First-principles data

- Cs3SrPb2F9 [P-3m1]: r²SCAN CBM effective mass 1.80 m0
- Na3HfV2S6 [C2/m, monoclinic]: r²SCAN T_MF 372 K, Weiss temperature θ_W 301 K